## cubic SrCaFeNbO₆ in No. 216
WC results
remark: other calculations of this phase find no net moment
magnetic moment: 1.0 μB/formula unit

## Cu2CrBr6 in C2/c
r²SCAN+U+rVV10 results
magnetic moment: 2.00 μB/formula unit

## RbLi3F4 in P-62c
r²SCAN results
magnetic moment: 0.00 μB/formula unit

## monoclinic Cd₆Zn(SH)S₆Cl in No. 6
r²SCAN+rVV10 results
magnetic moment: 0.00 μB/formula unit

## orthorhombic LiRhBi in No. 62
r²SCAN+rVV10 results
magnetic moment: 0.00 μB/formula unit

## tetragonal Ho₂NiPt₇ in No. 139
r²SCAN results
remark: 4f moments left out; the magnetic order is undecided
magnetic moment: 1.62 μB/formula unit

## cubic Mg₂Ir₃Ge₅ in No. 217
r²SCAN results
magnetic moment: 0.00 μB/formula unit

## KI in Pm-3m
r²SCAN+rVV10 results
magnetic moment: 0.00 μB/formula unit

## tetragonal ZrS in No. 109
r²SCAN results
magnetic moment: 0.00 μB/formula unit

## orthorhombic K₂RuONBr₅ in No. 62
r²SCAN+rVV10 results
magnetic moment: 0.00 μB/formula unit

## monoclinic Dy₃SbO₃ in No. 12
r²SCANh results
remark: 4f moments left out
magnetic moment: 0.00 μB/formula unit

## orthorhombic Ca₃Si₂C₂ in No. 63
HSE06 results
magnetic moment: 0.00 μB/formula unit

## orthorhombic CsGdZnTe₃ in No. 63
r²SCAN+D3 results
remark: in its own antiferromagnetic order
magnetic moment: 0.00 μB/formula unit

## trigonal CoZnO₂ in No. 156
LDA+U results
remark: not the ground state
magnetic moment: 3.0 μB/formula unit

## TaMnGe in P-62m
mBEEF results
magnetic moment: 2.75 μB/formula unit

## CuSiF6 in R-3
WC results
remark: another spin order may be lower
magnetic moment: 1.00 μB/formula unit